{"formula": "orthorhombic GeMn3", "sg": "Pmmn, no. 59", "xc": "r2SCAN meta-GGA", "unit cell volume (Z = 2) [Å³]": 109.1}
{"formula": "trigonal KNb6Se8", "sg": "P-3, no. 147", "xc": "r2SCAN meta-GGA", "unit cell volume (Z = 1) [Å³]": 313.2}
{"formula": "tetragonal As32Be16Ge15Zr", "sg": "P-4, no. 81", "xc": "r2SCAN meta-GGA", "unit cell volume [Å³]": 1277, "number of formula units Z": 1}
{"formula": "tetragonal Ag2CdGeS4", "sg": "I-4, no. 82", "xc": "r2SCAN meta-GGA", "unit cell volume [Å³]": 368.8, "number of formula units Z": 2}